Crystal; Symmetry; Method; Remark; Total magnetic moment per formula unit [μB]
GaNiRbF6; Imma; r²SCAN; -; 0.00
Y2CuO4; Cmce; PBEsol; -; 0.00
Ru2CeSi2; I4/mmm; rVV10; -; 0.00
NaSbN2; R-3m; r2SCAN+rVV10; -; 0.00
Rb2GeSe3; C2/m; r2SCAN+rVV10; -; 0.00
hübnerite (manganese(II) tungstate); -; BEEF-vdW; in its own antiferromagnetic order; 0.00
YBa2LiSi2; P-4m2; r2SCAN+rVV10; -; 0.00
IrHfSi; Pnma; r²SCAN; -; 0.00
cesium tetraiodomercurate(II); I4/mmm; r²SCAN; -; 0.00
CoMgC; P4/nmm; PBEsol; -; 0.00
KYSe2O8; I-4; r²SCAN; -; 0.00
MnMg4Ca; P-6m2; PBE; another spin order may be lower; 3.86